First-principles data

formula & space group & method & states at the Fermi level [per eV per atom] \\
\hline
La2AgAu4Al3 & P-4m2 & r2SCAN & 0.53 \\